Calculated properties

We ran r2SCAN meta-GGA on a dilute Cu impurity in ZnCo$_4$Fe$_3$ [R$\bar{3}$m] and found that its copper heat of solution is 0.24 eV, its dissolution energy of copper at saturation is 0.39 eV, its misfit volume of Cu is 2.2 Å3 and its solution enthalpy difference (at saturation minus from the element) is 0.15 eV.